DFT results

tetragonal Sc4Rh7Si6 (I4/mmm, no. 139) / r2SCAN / volume of the unit cell: 539.2 Å³ / number of atoms in the cell: 34
Ag3NbSe4 (Ima2) / PBEsol / volume of the unit cell: 809.6 Å³ / number of atoms in the cell: 32 / volume per atom: 25.30 Å³
Ra3(AsO4)2 (P-3m1) / r2SCAN / cell volume V: 235.4 Å³ / number of atoms in the cell: 13 / volume per atom: 18.11 Å³
rhombohedral In (R-3m, no. 166) / PBE / cell volume (hexagonal axes, 3 atoms): 83.89 Å³
La3ScGe3 (Cmce) / r2SCAN / unit cell volume: 1518 Å³ / number of atoms in the cell: 56
Sc6CSe2 (P21/c) / r2SCAN / conventional cell volume (Z = 2): 353.5 Å³
InAl3N3As (P3m1) / SevenNet-l3i5 (machine-learned potential) (remark: doubtful: it relaxed to a cell whose proportions differ from the given one's by over 8%) / volume of the conventional unit cell (Z = 1): 113.6 Å³
cubic Sc2OsCd (Fm-3m, no. 225) / r2SCAN / unit cell volume (Z = 4): 296.2 Å³
SiO2 (P6322) / SCAN / conventional cell volume (12 atoms): 188.6 Å³
monoclinic In2Ga3Sn (C2/c, no. 15) / r2SCAN / cell volume (24 atoms): 545.0 Å³ / volume per atom: 22.71 Å³
trigonal Pu2O2Cl (P-3m1, no. 164) / r2SCAN / volume of the conventional unit cell: 95.45 Å³ / number of formula units Z: 1
In2NP (P-3m1) / rev-vdW-DF2 / cell volume: 67.98 Å³ / number of atoms in the cell: 4 / volume per atom: 17.00 Å³
Sb (I41/amd) / LDA / unit cell volume: 111.2 Å³ / number of atoms in the cell: 4
PtMgIn (F-43m) / HSE06 / unit cell volume: 254.0 Å³ / number of atoms in the cell: 12
tetragonal Lu4RuOs (P4/mmm, no. 123) / r2SCAN / conventional cell volume: 137.7 Å³ / number of atoms in the cell: 6
monoclinic Na6ZnCd2 (C2/m, no. 12) / PBE / volume of the conventional unit cell: 518.2 Å³ / number of formula units Z: 2 / volume per atom: 28.79 Å³
cubic HfTi3P4 (Pm-3m, no. 221) / r2SCAN / volume of the unit cell: 129.7 Å³ / number of formula units Z: 1 / volume per atom: 16.21 Å³
rhombohedral SnSiGe2 (R3m, no. 160) / PET-MAD-S 1.6 (machine-learned potential) / cell volume (hexagonal axes): 300.0 Å³ / number of atoms in the cell: 12 / volume per atom: 25.00 Å³
trigonal WTiSiC3 (P3m1, no. 156) / HSE06 / cell volume: 71.83 Å³ / number of atoms in the cell: 6
orthorhombic Cs4Br3I (Cmmm, no. 65) / AM05 / unit cell volume: 826.6 Å³ / number of formula units Z: 2
tetragonal SrCaHf2O6 (P4/mmm, no. 123) / SevenNet-l3i5 (machine-learned potential) / unit cell volume (10 atoms): 140.1 Å³
tetragonal Ta2VC2Si (I4mm, no. 107) / PET-MAD-S 1.6 (machine-learned potential) / conventional cell volume (12 atoms): 157.3 Å³
cubic LiMgCu4 (F-43m, no. 216) / PBEsol / unit cell volume: 324.5 Å³ / number of formula units Z: 4
ilmenite-type LiTaO3 (R-3) / PBE / volume of the unit cell (hexagonal axes, Z = 6): 346.6 Å³